{"formula": "orthorhombic CoRu2Y2", "sg": "Cmce", "xc": "r2SCAN meta-GGA", "magnetic moment [μB/atom]": 0.0}
{"formula": "monoclinic Ag2BiLaS4", "sg": "P2/m", "xc": "HSE06 hybrid DFT", "theoretical min. direct gap [eV]": 1.81, "theoretical band-gap energy (incl. SOC) [eV]": 1.04, "theoretical min. direct gap (incl. SOC) [eV]": 1.56}
{"formula": "monoclinic As3Be2PSn2", "sg": "C2", "case": "free holes", "xc": "r²SCAN + spin-orbit coupling", "remark": "The undoped crystal's own electrons and holes change the coefficient by 10 μV/K or more up to 10¹⁸ per cm³ at 900 K, and the second set's often at heavier doping and lower temperature too. Those values hang on the gap, and on giving electrons and holes the same relaxation time. r2SCAN usually makes a gap too narrow. HSE06 gives these bands a gap of 1.26 eV", "Seebeck coefficient S at T = 600 K and doping concentration 1e+18 cm⁻³ [uV/K]": 527, "Seebeck coefficient S at T = 600 K and doping concentration 1e+19 cm⁻³ [uV/K]": 336, "Seebeck coefficient S at T = 600 K and doping concentration 1e+20 cm⁻³ [uV/K]": 174, "Seebeck coefficient S at T = 600 K and doping concentration 1e+21 cm⁻³ [uV/K]": 69}
{"formula": "Sc2Zr3Rh2", "sg": "C2/m", "xc": "r2SCAN meta-GGA", "400–700 nm absorption cross section per volume of a sphere in water in the small-particle limit [μm²/μm³]": 16, "700–1350 nm absorption cross section per volume of a sphere in water in the small-particle limit [μm²/μm³]": 4.8}
{"formula": "Li2HgGa2Br6", "sg": "P-1", "xc": "r²SCAN+rVV10", "principal component of the electric field gradient at the lithium site [×10²¹ V/m²]": 0.06, "quadrupole asymmetry parameter for lithium": 0.69, "magnitude of the Li quadrupole coupling constant [MHz]": 0.058, "highest NQR transition frequency for Li [MHz]": 0.031, "principal component of the electric field gradient at the gallium site [×10²¹ V/m²]": -9.90, "quadrupole asymmetry parameter for gallium": 0.45}
{"formula": "HfSnPt2S8", "sg": "C2/c", "xc": "PET-OMAD-S+D3(BJ) (machine-learned potential)", "arithmetic mean of the Voigt and Reuss shear moduli [GPa]": 28.54, "E_Hill [GPa]": 71.34, "Γ-point frequency of the computational cell's topmost phonon branch [cm-1]": 344.0, "E − E(C2/m order, 67% unlike pairs) [meV atom⁻¹]": -7.192, "Poisson's ratio νH in the Hill approximation": 0.250, "longitudinal sound velocity vl (polycrystalline) [km/s]": 3.582}
{"formula": "tetragonal Hf2La2O5S2", "sg": "I4/mmm", "xc": "r2SCAN meta-GGA", "average La Bader charge [e]": 2.03, "average Hf Bader charge [e]": 2.68, "average O Bader charge [e]": -1.36, "average S Bader charge [e]": -1.30}
{"formula": "orthorhombic C2N2S2Se", "sg": "Pnma", "case": "under 1 GPa", "xc": "r²SCAN+D3(BJ)", "distance from nitrogen to the furthest atom in its first coordination sphere [Å]": 1.163, "(V − V0)/V0 [%]": -6.165}
{"formula": "rhombohedral AlCr3Se8Zn2", "sg": "R-3m", "xc": "r2SCAN meta-GGA", "electron mass m* in the basal (ab) plane [m0]": 0.86, "effective mass of electrons along the crystallographic c axis [m0]": 7.6}
{"formula": "vanadium dioxide(R)", "xc": "DFT-LDA", "mean density of states in a window of roughly ±0.2 eV centred on EF [states/eV per atom]": 0.610, "spin polarization around the Fermi energy [%]": 62.94, "max. atomic spin moment ms [Bohr magnetons]": 0.928}
{"formula": "half-Heusler CoSnTa", "sg": "F-43m", "case": "Sb_Sn center", "xc": "r²SCAN with HSE06 band edges", "remark": "further charges may be stable", "donor level (0/+1) above Ev [eV]": 1.51, "donor ionization energy (0/+1) [eV]": 0.02}
{"formula": "AlN(10-10) (P6_3mc) on a TlBiS2(10-11) (R-3m) substrate", "xc": "r²SCAN+rVV10", "separation work [J m-2]": 1.07, "shortest interfacial contact distance [Å]": 2.27, "interfacial dipole energy [eV]": 0.25}